DFT results

Q: What does r²SCAN give for Ca2ScNbO6 (space group P4/mmm, tetragonal)?
A: The volume of the unit cell (10 atoms) is 129.2 Å³.

Task: estimate the r²SCAN result for RbHg3 (space group P63/mmc, hexagonal).
Answer: conventional cell volume 266.6 Å³ and number of atoms in the cell 8

Q: What does r²SCAN give for V2W4O17 (space group C2/m, monoclinic)?
A: The cell volume V is 657.8 Å³ and the number of formula units Z is 2.

Task: estimate the PBEsol result for ZrMoN2 (space group P-6m2, hexagonal).
Answer: volume of the unit cell 43.48 Å³, number of formula units Z 1 and volume per atom 10.87 Å³

Q: What does PBEsol give for MoWO5 (space group I4mm)?
A: The unit-cell volume is 246.8 Å³ and the number of atoms in the cell is 14.

Task: estimate the r²SCAN result for In3AuSb4 (space group I-42m, tetragonal).
Answer: conventional cell volume 538.5 Å³ and number of atoms in the cell 16

Task: estimate the r²SCAN result for Zr4SnN2S (space group P-6m2, hexagonal).
Answer: unit cell volume (Z = 1) 129.5 Å³

Q: What does PBEsol give for HfSn2PtSe8 (space group C2/m, monoclinic)?
A: The conventional cell volume is 603.5 Å³ and the number of formula units Z is 2.

Task: estimate the PBE+D4 result for NaO3I (space group P213).
Answer: cell volume 322.5 Å³ and number of atoms in the cell 20

Q: What does r²SCAN give for Cr2C (space group I4/mcm, tetragonal)?
A: The cell volume (Z = 4) is 106.5 Å³.

Task: estimate the PET-OMAD-S (machine-learned potential) result for ordered WS1.5Se0.5 (space group Imm2, orthorhombic).
Answer: unit cell volume (24 atoms) 444.9 Å³

Task: estimate the PBEsol result for ordered Sn0.5Si0.5O2 (space group P21/c, monoclinic).
Answer: cell volume 118.2 Å³, number of atoms in the cell 12 and volume per atom 9.849 Å³

Task: estimate the vdW-DF-C09 result for Tl2LiAgI2Cl2 (space group Pmm2).
Answer: cell volume (8 atoms) 242.8 Å³

Task: estimate the r²SCAN+D3(BJ) result for Ga5Al3TeSe7 (space group P3m1, trigonal).
Answer: unit cell volume 405.5 Å³, number of formula units Z 1 and volume per atom 25.34 Å³

Task: estimate the PET-OMat-S (machine-learned potential) result for La3Tl3Se2STe3 (space group Cm).
Answer: cell volume V (Z = 2) 845.1 Å³ and volume per atom 35.21 Å³

Task: estimate the HSE06 result for PbZrO3 (space group R-3) (remark: doubtful: it relaxed to a cell whose proportions differ from the given one's by over 8%).
Answer: volume of the unit cell (hexagonal axes) 570.9 Å³ and number of atoms in the cell 30

Q: What does HSE06 give for VCo (space group Pm-3m, cubic)?
A: The conventional cell volume (2 atoms) is 24.56 Å³.

Q: What does r²SCAN give for ScHfAlSi2 (space group Imm2)?
A: The unit cell volume is 169.5 Å³ and the number of formula units Z is 2.

Q: What does HSE06 give for Na2CuSnCl6 (space group R3, rhombohedral)?
A: The volume of the unit cell (hexagonal axes) is 727.5 Å³ and the number of atoms in the cell is 30.

Q: What does PBE give for hcp Re (space group P63/mmc)?
A: The volume of the conventional unit cell (2 atoms) is 29.82 Å³.

Task: estimate the PBEsol result for WVO4 (space group I41md, tetragonal).
Answer: unit cell volume (Z = 4) 247.4 Å³

Q: What does PBEsol give for RbNaTeBr6 (space group P312, trigonal)?
A: The unit cell volume (9 atoms) is 344.2 Å³.

Q: What does BLYP give for antifluorite Li2Te (space group Fm-3m, cubic)?
A: The unit-cell volume (Z = 4) is 288.6 Å³.

Q: What does PBEsol give for Ca3Ni2O5 (space group Cmmm, orthorhombic)?
A: The unit-cell volume is 229.5 Å³, the number of formula units Z is 2 and the volume per atom is 11.47 Å³.

Task: estimate the MACE-MPA-0 (machine-learned potential) result for Cu2HgSc2S5 (space group Cm).
Answer: unit cell volume (Z = 2) 450.4 Å³ and volume per atom 22.52 Å³

Task: estimate the r²SCAN result for LaCuAu4Ga2 (space group R-3m).
Answer: volume of the conventional unit cell (hexagonal axes) 457.9 Å³ and number of atoms in the cell 24

Task: estimate the PBEsol result for Be3Zn3S2Se4 (space group Cm).
Answer: unit cell volume (Z = 2) 444.2 Å³ and volume per atom 18.51 Å³

Q: What does PBEsol give for HfNbN (space group P4/nmm, tetragonal)?
A: The conventional cell volume is 82.81 Å³, the number of formula units Z is 2 and the volume per atom is 13.80 Å³.

Q: What does r²SCAN give for LaZnSi (space group P63/mmc, hexagonal)?
A: The unit cell volume (Z = 2) is 135.2 Å³.

Task: estimate the r²SCAN+rVV10 result for Bi14PdBr16 (space group P-1, triclinic).
Answer: cell volume V (Z = 1) 1068 Å³ and volume per atom 34.45 Å³

Task: estimate the r²SCAN+rVV10 result for CsLaCuCl6 (space group C2, monoclinic).
Answer: unit-cell volume 589.9 Å³ and number of atoms in the cell 18

Q: What does LDA give for ordered Sr0.5Ca0.5O (space group R-3m, rhombohedral)?
A: The cell volume V (hexagonal axes, 12 atoms) is 176.6 Å³.